Computed values

Formula	Space group	System	Theory	Result
AuEuSb(10-10) surface	P63/mmc	top layer Au (out of AuSb), then Sb (out of AuSb) and 2 Eu	r2SCAN+rVV10	E_surf 1.04 J/m²
film of PrOBr(001) on NdSF(001)	-	-	r2SCAN+rVV10	ideal work of separation 0.62 J/m²; closest atomic contact across the interface 3.19 Å; interface dipole (ID) -0.42 eV
C6H4F4Br2As2	P-1	-	r2SCAN+D3(BJ)-ATM	CBM effective mass 2.22 m_0
ZnSiF6	R-3	-	AM05	ΔE_f -2.92 eV/atom
film of LuIr2(111) on Sc2O2S(0001)	-	-	r2SCAN+rVV10	closest atomic contact across the interface 2.13 Å; interface dipole (ID) 0.92 eV
Br12PdY7	R-3	-	r2SCAN+rVV10 shifted to the HSE06 gap	refractive index in the long-wavelength limit 3.22; high-frequency dielectric constant 10.4; index of refraction n for 589 nm light 1.83; zero-frequency electronic birefringence Δn(0) 0.646; birefringence at a wavelength of 589 nm 0.134; direct-transition absorption onset at α = 1 × 10⁴ cm⁻¹ 0.61 eV
Ag3P11	Cm	calculated at 300 K	r²SCAN	lattice thermal conductivity along the a axis within a single 100 nm grain 1.4 W/m·K; κ_L ∥ b (within one 100 nm grain) 1.1 W/m·K; lattice contribution to the thermal conductivity along c within one grain of size 100 nm 0.92 W/m·K
Au2CaIn4Y	Amm2	-	r²SCAN	CIE L* 82; colour parameter a* 0.00; b* (CIELAB color) 0.00; CIE 1976 a,b chroma 0.00